Computed values

argutite (GeO<sub>2</sub>), (F<sub>O</sub>–V<sub>O</sub>) defect complex / PBE0 / (3+/+) level relative to the valence band maximum: 2.54 eV / (+/0) level relative to the valence band maximum: 4.06 eV